Ta(110) on MoO2(100) (tugarinovite structure) | r2SCAN+rVV10 | equilibrium interfacial distance d0 1.53 Å
Mg(0001) on SrF2(110) (fluorite structure) | r2SCAN+rVV10 | equilibrium interfacial distance d0 2.37 Å
Ni(111) on Nb2C(01−12) (anti-CdI2 structure) | r2SCAN+rVV10 | equilibrium interfacial distance d0 1.79 Å
baddeleyite-type ZrO2(001)–RuAl(110) interface | r2SCAN+rVV10 | equilibrium interfacial distance d0 1.53 Å
MgF2(110)–Pb(111) interface | r2SCAN+rVV10 | equilibrium interfacial distance d0 2.60 Å
KBr(110)–CuAu(101) interface | r2SCAN+rVV10 | equilibrium interfacial distance d0 2.70 Å
Ni(001) on LaGaO3(010) (orthorhombic perovskite structure) | r2SCAN+rVV10 | equilibrium interfacial distance d0 1.56 Å
SrF2(111)–Re(0001) interface | r2SCAN+rVV10 | equilibrium interfacial distance d0 2.47 Å
TeO2(100)–TiAl(101) interface | r2SCAN+rVV10 (remark: the interface didn't stay intact) | equilibrium interfacial distance d0 0.41 Å
C49-type TiSi2(010)–NiAl(110) interface | r2SCAN+rVV10 | equilibrium interfacial distance d0 1.71 Å
TeO2(101)–Ag(001) interface | r2SCAN+rVV10 | equilibrium interfacial distance d0 2.31 Å
Ca(111) on TiSi2(111) (C49 structure) | r2SCAN+rVV10 | equilibrium interfacial distance d0 1.91 Å